Computed values

DFT (r2SCAN) run on CaZrO3 (Cmcm), at 600 K finished: percentage ratio of third-order to harmonic forces under classical thermal sampling = 20, 4ph percentage of the scattering rate of heat-carrying modes = 22, tunnelling contribution as a percentage of thermal conductivity = 19
DFT (r2SCAN) run on perovskite CaNbO3, temperature: 600 K finished: percentage ratio of third-order to harmonic forces under classical thermal sampling = 22, 4ph percentage of the scattering rate of heat-carrying modes = 14, tunnelling contribution as a percentage of thermal conductivity = 22
DFT (r2SCAN) run on Sr2TbCu2GaO7 (Ima2, #46), temperature: 600 K finished: percentage ratio of third-order to harmonic forces under classical thermal sampling = 26, 4ph percentage of the scattering rate of heat-carrying modes = 16, tunnelling contribution as a percentage of thermal conductivity = 37
DFT (r2SCAN) run on Ti3O3N2 (Cm, #8), temperature: 600 K finished: percentage ratio of third-order to harmonic forces under classical thermal sampling = 19, 4ph percentage of the scattering rate of heat-carrying modes = 12, tunnelling contribution as a percentage of thermal conductivity = 23